compound & symmetry & theory & net moment m per formula unit [Bohr magnetons] \\
\hline
Cs2TlCeF6 & Fm-3m, cubic & r2SCAN+U & 1.0 \\